Compound & Symmetry & System & Functional & Energy of substitution [eV] \\
\hline
CaLaZnIn & F-43m & Cd-for-In substitution (Cd_In), 1/8 substitution & SevenNet-0 (machine-learned potential) & 0.3 \\